Simulation summary

Formula & Theory & Remark & Spin polarisation of a current along its best direction [%] & Largest altermagnetic splitting [eV] & Mean altermagnetic splitting [eV] \\
\hline
pyrochlore Tb2Ru2O7 & r²SCAN & not an altermagnet, but too close in energy to one to be ranked & 0.00 & 0.00 & 0.000 \\